{"formula": "Ba8SrAu5", "sg": "C2/m, No. 12", "xc": "DFT-r2SCAN", "total spin moment M_spin with spin–orbit coupling (SOC) [μB per formula unit]": 0.17}